DFT results

beta-B₂O₃ in Cmc2₁, Be(B) / r2SCAN with HSE06 band edges / ZPL energy for electron capture by the 0 charge state: 8.94 eV / relaxation energy E_rel (electron capture, initial charge 0): 1.34 eV / mean energy of the phonons coupled to electron capture by a center of charge 0: 120 meV / lower bound on the HR factor for electron capture at charge 0: 11.2 / classical energy barrier to non-radiative electron capture by the defect in charge state 0: 10.77 eV / emission peak energy for radiative electron capture in charge state 0: 7.60 eV
In₂AlAs₃ in I4̄m2, Va(In) / r2SCAN+rVV10 with HSE06 band edges (remark: further charges may be stable) / E_ZPL (hole capture, initial charge -1): 0.61 eV / lattice reorganization energy λ (h⁺ capture, initial q = -1): 0.25 eV / average phonon energy ⟨ħω⟩ for hole trapping at a defect of charge -1: 13 meV / lower bound to the Huang-Rhys S factor for hole capture at a centre in charge state -1: 20.1 / classical barrier for nonradiative hole capture in charge state -1: 0.12 eV / photoluminescence peak energy for radiative recombination of a valence-band hole with the defect in charge state -1: 0.35 eV
K7BaY2B15O30 in R32, Be on B's site, site 9d at 0.75 0 0 / r2SCAN with HSE06 band edges (remark: further charges may be stable) / ZPL energy for electron capture by the 0 charge state: 3.75 eV / relaxation energy E_rel (electron capture, initial charge 0): 1.94 eV / mean energy of the phonons coupled to electron capture by a center of charge 0: 89 meV / lower bound on the HR factor for electron capture at charge 0: 21.9 / classical energy barrier to non-radiative electron capture by the defect in charge state 0: 0.43 eV / emission peak energy for radiative electron capture in charge state 0: 1.82 eV
stannite-type CuZn₂GaS₄, N(S) / r2SCAN with HSE06 band edges (remark: further charges may be stable) / ZPL energy for electron capture by the 0 charge state: 1.97 eV / relaxation energy E_rel (electron capture, initial charge 0): 0.22 eV / mean energy of the phonons coupled to electron capture by a center of charge 0: 38 meV / lower bound on the HR factor for electron capture at charge 0: 5.8 / classical energy barrier to non-radiative electron capture by the defect in charge state 0: 3.47 eV / emission peak energy for radiative electron capture in charge state 0: 1.75 eV
BaAgScS3 in Pnma, Mn on Sc's site / r2SCAN with HSE06 band edges / ZPL energy for electron capture by the 0 charge state: 1.36 eV
tetragonal LaOF, Va(F) / r2SCAN with HSE06 band edges (remark: further charges may be stable) / E_ZPL (hole capture, initial charge 0): 4.20 eV
YWN₃ in P2₁/m, Va(W) / r2SCAN with HSE06 band edges / E_ZPL (hole capture, initial charge +1): 1.65 eV / lattice reorganization energy λ (h⁺ capture, initial q = +1): 0.63 eV / average phonon energy ⟨ħω⟩ for hole trapping at a defect of charge +1: 78 meV / classical barrier for nonradiative hole capture in charge state +1: 0.41 eV / photoluminescence peak energy for radiative recombination of a valence-band hole with the defect in charge state +1: 1.02 eV / full width at half maximum of the emission band at 300 K for hole capture at charge +1: 0.55 eV
La₄N₂Se₃ in C2/c, Laᵢ / r2SCAN+rVV10 with HSE06 band edges (remark: further charges may be stable) / E_ZPL (hole capture, initial charge +2): 1.88 eV / lattice reorganization energy λ (h⁺ capture, initial q = +2): 0.23 eV / average phonon energy ⟨ħω⟩ for hole trapping at a defect of charge +2: 37 meV / lower bound to the Huang-Rhys S factor for hole capture at a centre in charge state +2: 6.1 / photoluminescence peak energy for radiative recombination of a valence-band hole with the defect in charge state +2: 1.65 eV
InNbO₄ in C2/m, W(Nb) / r2SCAN with HSE06 band edges (remark: further charges may be stable) / E_ZPL (hole capture, initial charge 0): 3.98 eV / lattice reorganization energy λ (h⁺ capture, initial q = 0): 0.85 eV / average phonon energy ⟨ħω⟩ for hole trapping at a defect of charge 0: 83 meV / photoluminescence peak energy for radiative recombination of a valence-band hole with the defect in charge state 0: 3.13 eV
Mo₂O₄(P₂O₇) in Pnma, Cl(O), site 4c at 0.05 0.25 0.08 / r2SCAN with HSE06 band edges / E_ZPL (hole capture, initial charge 0): 2.69 eV / lattice reorganization energy λ (h⁺ capture, initial q = 0): 0.80 eV / average phonon energy ⟨ħω⟩ for hole trapping at a defect of charge 0: 96 meV / lower bound to the Huang-Rhys S factor for hole capture at a centre in charge state 0: 8.3 / classical barrier for nonradiative hole capture in charge state 0: 1.11 eV / photoluminescence peak energy for radiative recombination of a valence-band hole with the defect in charge state 0: 1.89 eV
SrZnF4 in I41/a, F vacancy / r2SCAN with HSE06 band edges (remark: further charges may be stable) / E_ZPL (hole capture, initial charge -1): 5.93 eV / lattice reorganization energy λ (h⁺ capture, initial q = -1): 2.45 eV / average phonon energy ⟨ħω⟩ for hole trapping at a defect of charge -1: 31 meV / lower bound to the Huang-Rhys S factor for hole capture at a centre in charge state -1: 79.0 / classical barrier for nonradiative hole capture in charge state -1: 1.24 eV / photoluminescence peak energy for radiative recombination of a valence-band hole with the defect in charge state -1: 3.48 eV
2H-SnS₂ in P3̄m1, Snᵢ / DD-RSH-CAM (remark: further charges may be stable) / ZPL energy for electron capture by the +3 charge state: 1.85 eV / mean energy of the phonons coupled to electron capture by a center of charge +3: 33 meV